Computed values

| crystal | symmetry | method | result |
|---|---|---|---|
| orthorhombic W₂Co₄NiPt | #65 | MACE-MPA-0 (machine-learned potential) | cell volume V 198.4 Å³; number of atoms in the cell 16; volume per atom 12.40 Å³ |
| Ba2SrMg | Cmmm | SG4 | volume of the unit cell (Z = 2) 388.6 Å³; volume per atom 48.58 Å³ |